Computed values

Q: What does DFT-r2SCAN give for the LuSi–Si(001) interface, with interfacial In?
A: The γ$_{int}$ is 1.15 J/m^2.

Task: estimate the DFT-r2SCAN result for SrCaTi$_{2}$Ge$_{2}$O$_{10}$ (P2$_{1}$, monoclinic).
Answer: √⟨u_a²⟩ of Sr at 298 K 0.103 Å, rms vibrational amplitude of Sr in the b direction at 298 K 0.069 Å, rms displacement of Sr along c at 298 K 0.128 Å, √⟨u_a²⟩ of Ca at 298 K 0.093 Å, rms vibrational amplitude of Ca in the b direction at 298 K 0.075 Å and rms displacement of Ca along c at 298 K 0.118 Å

Task: estimate the DFT-r2SCAN result for SrPd(SeO3)2 (C2/c) (at 300 K).
Answer: wavenumber below which modes carry 50% of the heat in a polycrystal with 100 nm grains 54 cm⁻¹ and wavenumber below which modes carry 90% of the heat in a polycrystal with 100 nm grains 234 cm⁻¹

Task: estimate the DFT-r2SCAN result for CaMg$_{2}$Cu$_{9}$ intermetallic (R$\bar{3}$m, rhombohedral).
Answer: imaginary part of the interband dielectric function at 0.5 eV 105, imaginary part of the interband dielectric function at 0.75 eV 69, imaginary part of the interband dielectric function at 1 eV 37, imaginary part of the interband dielectric function at 1.25 eV 17, imaginary part of the interband dielectric function at 1.5 eV 10 and imaginary part of the interband dielectric function at 2 eV 8.2

Task: estimate the r2SCAN+U result for ZrV2O6 (Cm).
Answer: volume 11 Å3/atom

Q: What does DFT-r2SCAN give for Ba$_{3}$InSb$_{2}$O$_{9}$ (P$\bar{3}$m1, trigonal)?
A: The imaginary part of the interband dielectric function at 3 eV is 0.21 and the imaginary part of the interband dielectric function at 5 eV is 1.3.

Q: What does PBE0 give for a nitrogen atom occupying an oxygen lattice site next to a sulfur atom occupying an oxygen lattice site in quartz (silicon dioxide) (P3$_{2}$21, trigonal)?
A: The binding energy of the complex (isolated defects minus complex) for (N$_\text{O}$–S$_\text{O}$)$^{•}$ from N$_\text{O}^{×}$ + S$_\text{O}^{•}$ is 1.79 eV, the binding energy of the complex (isolated defects minus complex) for (N$_\text{O}$–S$_\text{O}$)$^{×}$ from N$_\text{O}^{×}$ + S$_\text{O}^{×}$ is 0.19 eV and the binding energy of the complex (isolated defects minus complex) for (N$_\text{O}$–S$_\text{O}$)′ from N$_\text{O}$′ + S$_\text{O}^{×}$ is 0.22 eV.

Task: estimate the r2SCAN shifted to the HSE06 gap result for KEuP3O9 (P-6c2).
Answer: long-wavelength refractive index 1.53, high-frequency dielectric constant ε$_{∞}$ 2.34, RI at 589 nm 1.54, birefringence in the long-wavelength limit 0.029, optical birefringence at 589 nm 0.032 and direct absorption onset at α = 1 μm⁻¹ 4.24 eV

Q: What does DFT-r2SCAN give for BaPt$_{5}$ intermetallic (P6/mmm, hexagonal)?
A: The DOS at the Fermi level is 0.50 per eV per atom.

Task: estimate the r2SCAN+D3(BJ) result for CH$_{3}$F (P2$_{1}$/c, monoclinic) (at a pressure of 2 GPa) (remark: doubtful: the cells may differ in a second way, such as a distortion that only some of them made, so their differences needn't come from the stated change).
Answer: volume 7 Å3/atom

Task: estimate the r2SCAN+rVV10 result for Fm$\bar{3}$m TbAs(100)/Fm$\bar{3}$m SrSe(100) (remark: this method failed a lab check: work of separation).
Answer: W$_{sep}$ 0.44 J/m^2

Q: What does DFT-HSE06 give for Re on Si's site in amorphous La2Si2O7 (mean over sites) (remark: this method failed its lab check; a learned potential made the glass)?
A: The charge-state transition level (0/-) referenced to the VBM is 3.92 eV, the charge-state transition level (0/-) under the CBM is 1.92 eV, the charge-state transition level (2+/0) referenced to the VBM is 2.84 eV and the charge-state transition level (2+/0) under the CBM is 2.99 eV.